Calculated properties

GGA-PBE gives Sc2AlGaO6 (R3) a volume of the unit cell (hexagonal axes) of 316.7 Å³ and a number of atoms in the cell of 30.